Simulation summary

r²SCAN gives CaErGa in Pnma a r2SCAN full-QHA average linear CTE at 300 K of 13.5 ppm/°C, a r²SCAN fraction of the positive part of CTE(300 K) compensated by modes with γi < 0 of 17 % and a r2SCAN adiabatic barocaloric coefficient dT/dp at 300 K of 8.2 K/GPa.
r2SCAN+rVV10 predicts that AcTeBr in #129 has a r2SCAN full-QHA average linear CTE at 300 K of 15.1 ppm/°C, a r²SCAN fraction of the positive part of CTE(300 K) compensated by modes with γi < 0 of 0.0 % and a (∂T/∂P)_S at 300 K (r2SCAN+vdW) of 10.1 K/GPa.
r2SCAN+rVV10 predicts that HgTl3Bi in I4mm has a r2SCAN full-QHA average linear CTE at 300 K of 44.7 ppm/°C and a r2SCAN phonon-mode CTE compensation ratio −α_neg/α_pos at 300 K of 0.0 %.
r²SCAN gives L12 lanthanum tristannide a r2SCAN full-QHA average linear CTE at 300 K of 23.5 ppm/°C, a r²SCAN fraction of the positive part of CTE(300 K) compensated by modes with γi < 0 of 0.0 % and a r2SCAN thermal pressure coefficient in the high-temperature limit of 3.46 MPa/K. In the lab, LaSn3 (Pm-3m) shows a linear thermal expansion coefficient of 18.8 10⁻⁶/K (293 K).
r2SCAN, fully quasi-harmonic gives PaZrTc2 in #225 a r2SCAN full-QHA average linear CTE at 300 K of 6.3 ppm/°C.
r2SCAN, fully quasi-harmonic predicts that LaB2C2 in #127 has a r2SCAN full-QHA average linear CTE at 300 K of 5.3 ppm/°C.
r²SCAN gives YAl2C2 in P-3m1 a r2SCAN full-QHA average linear CTE at 300 K of 7.6 ppm/°C and a r²SCAN fraction of the positive part of CTE(300 K) compensated by modes with γi < 0 of 0.0 %.
r²SCAN predicts that Li5NdB16O28 in P1 has a r2SCAN full-QHA average linear CTE at 300 K of 4.7 ppm/°C and a r²SCAN fraction of the positive part of CTE(300 K) compensated by modes with γi < 0 of 18 %.
r2SCAN, fully quasi-harmonic gives RuOsIr2 in #148 a r2SCAN full-QHA average linear CTE at 300 K of 6.7 ppm/°C.
r²SCAN predicts that KBa2LuSi2O8 in #15 has a r2SCAN full-QHA average linear CTE at 300 K of 13.5 ppm/°C, a r²SCAN fraction of the positive part of CTE(300 K) compensated by modes with γi < 0 of 0.0 % and a r2SCAN mismatch in average coefficient of linear thermal expansion at 300 K against a target of 17 × 10⁻⁶/K of 4.5 ppm/°C.
r2SCAN, fully quasi-harmonic gives LiZnSb in F-43m a r2SCAN full-QHA average linear CTE at 300 K of 19.6 ppm/°C.